DFT results

Calculations on CsDyBeTe₃ (space group #63) with Boltzmann equation in r2SCAN yield a wave-like tunneling fraction of the lattice thermal conductivity at 300 K calculated with r2SCAN of 9.15 %, a lattice thermal conductivity anisotropy ratio κ_max/κ_min at 300 K (BTE, r2SCAN) of 3.80, a minimum over directions of the lattice thermal conductivity κl at 300 K from r2SCAN Boltzmann transport of 0.35 W/(m·K), an average frequency-normalised phonon broadening at 300 K at the r2SCAN level of 4.3 % and an average κL at 300 K (BTE, r2SCAN) of 0.81 W/(m·K).